At the r2SCAN level, Pd3Se2S4 [P-1] shows a cell volume of 406.4 Å³, a number of atoms in the cell of 18 and a volume per atom of 22.58 Å³.
According to r2SCAN, Ga₂CaSe₂S₂ [Cccm, No. 66] has a cell volume (28 atoms) of 670.3 Å³ and a volume per atom of 23.94 Å³.
At the PBE level, Mo₂Ti [Fmmm, No. 69] shows a cell volume of 191.0 Å³ and a number of formula units Z of 4.
At the HSEsol level, Cs16Ag8Sc7GaBr48 [Fm-3m] shows a cell volume of 10280 Å³ and a number of formula units Z of 4.
According to r2SCAN+U, CrLiGe₂O₆ [C2/c, No. 15] has a cell volume (Z = 4) of 423.2 Å³.
According to HSE06, V₃CrP₄ [Pm, No. 6] has a cell volume (Z = 1) of 100.8 Å³ and a volume per atom of 12.60 Å³.
At the PET-OMat-S (machine-learned potential) level, ordered In₀.₂₅Al₀.₅Ga₀.₂₅P₀.₇₅As₀.₂₅ [Pm, No. 6] shows a cell volume (8 atoms) of 182.6 Å³.
At the PBE level, PbSnSi₂O₈ [Pmmm, No. 47] shows a cell volume (Z = 1) of 131.5 Å³.